DFT results

- HfGeSi₂O₈ (space group C222): SevenNet-l3i5 (machine-learned potential) volume of the conventional unit cell (24 atoms) 255.4 Å³
- rhombohedral Sb (space group R-3m): BLYP (remark: it relaxed far from the starting structure) unit cell volume (hexagonal axes) 496.4 Å³, number of atoms in the cell 6
- WCo₅ (space group Amm2): DFT (r2SCAN) conventional cell volume (12 atoms) 138.6 Å³
- TiTaNbRu₉ (space group P4mm): DFT (r2SCAN) cell volume 172.7 Å³, number of atoms in the cell 12
- WMoRu5Ir (space group C2): DFT (r2SCAN) volume of the conventional unit cell (Z = 6) 675.1 Å³
- Ba₃In₂As₂P₂ (space group C2): DFT-PBEsol cell volume V 1092 Å³, number of formula units Z 4
- Li2PdZnO4 (space group P2/m): DFT-PBEsol volume of the unit cell 74.43 Å³, number of formula units Z 1
- LaYSc₂O₆ (space group P4/mmm): RPBE unit cell volume (Z = 1) 136.0 Å³, volume per atom 13.60 Å³
- CaMgSb (space group I4/mmm): DFT (LDA) unit cell volume 299.7 Å³, number of formula units Z 4
- SrAg3Si2 (space group P6/mmm): optB88-vdW unit-cell volume (6 atoms) 123.5 Å³, volume per atom 20.59 Å³
- ScSbS (space group P4/nmm): PET-OMAD-S (machine-learned potential) unit cell volume (Z = 2) 126.1 Å³
- SrLi₄Ge₃ (space group P4/mmm): MS-PBEl volume of the unit cell (8 atoms) 170.5 Å³
- Li2MnNpO6 (space group R3): DFT (r2SCAN) unit cell volume (hexagonal axes) 310.5 Å³, number of formula units Z 3
- BaPbTaNbO6 (space group I4/mmm): DFT-PBEsol cell volume V 534.3 Å³, number of formula units Z 4
- PaCoNi2Be2 (space group Cmmm): DFT (r2SCAN) cell volume 143.5 Å³, number of formula units Z 2, volume per atom 11.96 Å³
- La7Ni4Sb3Te6 (space group P31m): r²SCAN+rVV10 unit-cell volume (Z = 1) 631.2 Å³